Computed values

UCr₆S₈ (R3̄, rhombohedral) by r2SCAN => chromium 3d density of states at the Fermi energy per eV per chromium atom 0.33, uranium 6d density of states at the Fermi energy per eV per uranium atom 0.054, uranium 5f density of states at the Fermi energy per eV per uranium atom 0.40, sulfur 3p density of states at the Fermi energy per eV per sulfur atom 0.074
orthorhombic Fe<sub>7</sub>C<sub>3</sub> (Pnma) by r2SCAN => iron 3d density of states at the Fermi energy per eV per iron atom 0.56, carbon 2p density of states at the Fermi energy per eV per carbon atom 0.14
tungsten iron silicide (WFe<sub>14</sub>Si) (Cmmm) by r2SCAN => tungsten 5d density of states at the Fermi energy per eV per tungsten atom 0.69, iron 3d density of states at the Fermi energy per eV per iron atom 0.52, silicon 3p density of states at the Fermi energy per eV per silicon atom 0.16
Ba-Au-In-Sn compound Ba<sub>2</sub>Au<sub>4</sub>In<sub>3</sub>Sn (P-4m2) by r2SCAN => barium 5d density of states at the Fermi energy per eV per barium atom 0.71, gold 5d density of states at the Fermi energy per eV per gold atom 0.10, indium 5s density of states at the Fermi energy per eV per indium atom 0.078, indium 5p density of states at the Fermi energy per eV per indium atom 0.80, tin 5s density of states at the Fermi energy per eV per tin atom 0.058, tin 5p density of states at the Fermi energy per eV per tin atom 0.44